Task: estimate the r2SCAN meta-GGA result for Lu₂CdS₄ thiospinel.
Answer: heat capacity Cv at 50 K 51.1 J/(mol K), heat capacity Cv at 100 K 102.2 J/(mol K), heat capacity Cv at 200 K 147.7 J/(mol K), heat capacity Cv at 298 K 161.7 J/(mol K), heat capacity Cv at 600 K 171.5 J/(mol K) and heat capacity Cv at 1000 K 173.6 J/(mol K)

Q: What does r2SCAN meta-GGA give for TiGeO₄ [Cmmm]?
A: The heat capacity Cv at 50 K is 7.2 J/(mol K), the heat capacity Cv at 100 K is 31.8 J/(mol K), the heat capacity Cv at 200 K is 78.6 J/(mol K), the heat capacity Cv at 298 K is 106.2 J/(mol K), the heat capacity Cv at 600 K is 136.2 J/(mol K) and the heat capacity Cv at 1000 K is 144.6 J/(mol K).

Task: estimate the PBEsol+DMFT result for Co₂AgAl [P3m1] (+2% uniaxial strain parallel to [1-100]).
Answer: γel 62.20 mJ/(mol K²)

Q: What does r2SCAN meta-GGA give for YCrSi₂ [Cmcm]?
A: The E above hull is 27 meV atom⁻¹, the atomization energy per atom is 4.81 eV atom⁻¹, the DOS(EF) is 0.28 per eV per atom, the bare Sommerfeld coefficient is 2.64 mJ/(mol K²) and the density is 4.62 g cm⁻³.

Q: What does r2SCAN meta-GGA give for Co₂PdPt₄Cu [P4mm]?
A: The E above hull is 19 meV atom⁻¹, the atomization energy per atom is 5.15 eV atom⁻¹, the DOS(EF) is 0.85 per eV per atom, the bare Sommerfeld coefficient is 16.08 mJ/(mol K²), the density is 16.05 g cm⁻³ and the SOC-corrected formation energy is -0.122 eV atom⁻¹.

Task: estimate the r2SCAN meta-GGA result for Ca₆Ag₅Al [Immm].
Answer: E above hull 43 meV atom⁻¹, atomization energy per atom 2.80 eV atom⁻¹, DOS(EF) 0.64 per eV per atom, bare Sommerfeld coefficient 18.1 mJ/(mol K²) and density 4.44 g cm⁻³

Q: What does r2SCAN+rVV10 give for Zn2P2S6 [R-3]?
A: The vibrational entropy at 50 K is 29 J/(mol K), the vibrational entropy at 100 K is 88 J/(mol K), the vibrational entropy at 200 K is 195 J/(mol K), the vibrational entropy at 298 K is 275 J/(mol K), the vibrational entropy at 600 K is 435 J/(mol K) and the vibrational entropy at 1000 K is 559 J/(mol K).

Task: estimate the r2SCAN meta-GGA result for Y₂ScAgO [P4/mmm].
Answer: E above hull 76 meV atom⁻¹, atomization energy per atom 4.96 eV atom⁻¹, DOS(EF) 0.83 per eV per atom, bare Sommerfeld coefficient 9.75 mJ/(mol K²) and density 5.79 g cm⁻³

Q: What does PET-OMAD-S (machine-learned potential) give for Al2Te3 [Imm2]?
A: The lowest zone-center optical phonon frequency (negative if imaginary) is 36.54 cm⁻¹, the mean linear thermal expansivity at room temperature is 12.21 10⁻⁶/K, the macroscopic Grüneisen parameter at room temperature is 0.777, the Cp at room temperature is 116.85 J/(mol K) and the third-law entropy at 298.15 K is 191.45 J/(mol K).
As measured, Al2Te3 (phase not stated) has a heat capacity of 121.2 J/(mol K) (298 K).

Q: What does PBEsol+DMFT give for VSe [Pnma]?
A: The γel is 3.602 mJ/(mol K²).

Q: What does PBEsol+DMFT give for o-MAX TiMo₂AlC₂?
A: The γel is 7.386 mJ/(mol K²).

Q: What does r2SCAN, quasi-harmonic to first order, at constant pressure, with the electrons' part, if any give for SrYScTe₄ [P2/m]?
A: The r2SCAN-calculated heat capacity Cp at room temperature is 172.2 J/(mol K).

Q: What does PET-OMAD-S (machine-learned potential) give for CdY₂Ag [Fm-3m]?
A: The lowest zone-center optical phonon frequency (negative if imaginary) is 64.77 cm⁻¹, the mean linear thermal expansivity at room temperature is 15.53 10⁻⁶/K, the macroscopic Grüneisen parameter at room temperature is 1.745, the Cp at room temperature is 100.20 J/(mol K) and the third-law entropy at 298.15 K is 187.76 J/(mol K).

Task: estimate the PBEsol+DMFT result for NdRh2Cd [Pmma].
Answer: γel 9.412 mJ/(mol K²)

Task: estimate the r2SCAN meta-GGA result for La2CoIr4As3 [P-4m2].
Answer: E above hull 34 meV atom⁻¹, atomization energy per atom 5.75 eV atom⁻¹, DOS(EF) 0.44 per eV per atom, bare Sommerfeld coefficient 10.4 mJ/(mol K²), density 12.09 g cm⁻³ and SOC-corrected formation energy -0.770 eV atom⁻¹

Q: What does r2SCAN+rVV10 give for glassy Si₂₃.₁Ca₂₀.₅O₃₅.₅N₂₀.₉ (remark: a learned potential made the glass)?
A: The S_vib(300 K) is 1.94 k_B per atom and the zero-point energy is 87.3 meV atom⁻¹.

Q: What does r2SCAN meta-GGA give for Ti₃Al₅ [Cmmm]?
A: The E above hull is 38 meV atom⁻¹, the atomization energy per atom is 4.43 eV atom⁻¹, the DOS(EF) is 0.53 per eV per atom, the bare Sommerfeld coefficient is 10.00 mJ/(mol K²) and the density is 3.64 g cm⁻³.

Task: estimate the PBEsol+DMFT result for ordered Ta₀.₅Nb₀.₅C [I4₁/amd].
Answer: γel 1.706 mJ/(mol K²)

Q: What does PBEsol+DMFT give for Ba₄Co₂AuZn [P-6m2]?
A: The γel is 43.448 mJ/(mol K²).

Task: estimate the r2SCAN meta-GGA result for Ga₃VO₇ [R3m].
Answer: vibrational entropy at 50 K 14 J/(mol K), vibrational entropy at 100 K 52 J/(mol K), vibrational entropy at 200 K 135 J/(mol K), vibrational entropy at 298 K 207 J/(mol K), vibrational entropy at 600 K 366 J/(mol K) and vibrational entropy at 1000 K 497 J/(mol K)

Q: What does r2SCAN+rVV10 give for ZrNiBi [Cmcm]?
A: The E above hull is 52 meV atom⁻¹, the atomization energy per atom is 4.89 eV atom⁻¹, the DOS(EF) is 0.55 per eV per atom, the bare Sommerfeld coefficient is 3.87 mJ/(mol K²), the density is 9.08 g cm⁻³ and the SOC-corrected formation energy is -0.409 eV atom⁻¹.

Task: estimate the r2SCAN meta-GGA result for TiMn2Ga3 [Cmmm].
Answer: E above hull 17 meV atom⁻¹, atomization energy per atom 3.61 eV atom⁻¹, DOS(EF) 0.30 per eV per atom, bare Sommerfeld coefficient 4.26 mJ/(mol K²) and density 6.90 g cm⁻³

Task: estimate the PBEsol+DMFT result for Ti₄NiGaN₂ [P-6m2] (uniaxial [1-100] strain of -1.5%, laterally clamped).
Answer: γel 16.400 mJ/(mol K²)

Task: estimate the PBEsol+DMFT result for vanadium tetraphosphide (VP4) [C2/c] (-2.4% equibiaxial strain in (100), other strain components zero).
Answer: γel 7.305 mJ/(mol K²)

Task: estimate the r2SCAN+rVV10 result for InTe [R3m].
Answer: vibrational entropy at 50 K 19.4 J/(mol K), vibrational entropy at 100 K 42.4 J/(mol K), vibrational entropy at 200 K 73.0 J/(mol K), vibrational entropy at 298 K 92.0 J/(mol K), vibrational entropy at 600 K 126.4 J/(mol K) and vibrational entropy at 1000 K 151.8 J/(mol K)
Measurements on InTe (I4/mcm) find a standard entropy of 105.7 J/(mol K) (298 K).

Q: What does r2SCAN meta-GGA give for PuIr₆Si₄ [P-6m2]?
A: The E above hull is 0.0 meV atom⁻¹, the atomization energy per atom is 6.73 eV atom⁻¹, the DOS(EF) is 0.44 per eV per atom, the bare Sommerfeld coefficient is 11.4 mJ/(mol K²), the density is 15.44 g cm⁻³ and the SOC-corrected formation energy is -0.832 eV atom⁻¹.

Task: estimate the r2SCAN meta-GGA result for Pd₈Zn₂Al [C2/m].
Answer: E above hull 33 meV atom⁻¹, atomization energy per atom 4.05 eV atom⁻¹, DOS(EF) 0.32 per eV per atom, bare Sommerfeld coefficient 8.2 mJ/(mol K²) and density 10.51 g cm⁻³

Q: What does a learned potential, harmonic, at constant volume, without any electrons' part, on a structure that the potential relaxed and DFT didn't give for Ti₂GaN MAX phase (element: Ga)?
A: The harmonic phonon heat capacity at 298 K calculated with a machine-learned potential is 80.0 J/(mol K).

Task: estimate the r2SCAN+rVV10, harmonic, at constant volume result for CsLi₂BS₃ [Pnma].
Answer: Cv (r2SCAN, harmonic, T = 298 K) 142.1 J/(mol K)

Q: What does PET-OMat, harmonic, on a structure that the potential relaxed and DFT didn't give for BiCoGaO₆ [P321]?
A: The edge ratio ν_high/ν_low of the lowest-lying vibrational band gap predicted by an ML potential (1 for a gapless spectrum) is 1.15, the ZPE (MLIP) is 65.4 meV atom⁻¹ and the S_vib (298 K, MLIP) is 171.9 J/(mol K).

Task: estimate the PET-OMAD-S (machine-learned potential) result for wurtzite zinc(II) selenide (ZnSe) [P6₃mc] (at a pressure of 4 GPa).
Answer: third-law entropy at 298.15 K 71.04 J/(mol K)
In experiments on ZnSe (F-43m) at ambient pressure, the standard entropy is 72.12 J/(mol K) (298 K, from fit to measured heat capacities, calorimetry).

Q: What does r2SCAN+rVV10 give for La₄Bi₃Se [P2/c]?
A: The E above hull is 15 meV atom⁻¹, the atomization energy per atom is 4.94 eV atom⁻¹, the DOS(EF) is 0.33 per eV per atom, the bare Sommerfeld coefficient is 6.16 mJ/(mol K²), the density is 7.63 g cm⁻³ and the SOC-corrected formation energy is -1.523 eV atom⁻¹.